Computed values

## MgZr2N [R-3m, no. 166], isolated Cu solute atom
DFT (r2SCAN) results
heat of solution of Cu: 0.63 eV
heat of solution of Cu at saturation: 1.04 eV
change of volume by one atom of Cu: -8.4 Å³
excess of the heat at saturation over that from the element: 0.41 eV